Calculated properties

* monoclinic Sc3AlIn2N6 (C2/m): DFT-r2SCAN unit cell volume 272.5 Å³, number of formula units Z 2, volume per atom 11.35 Å³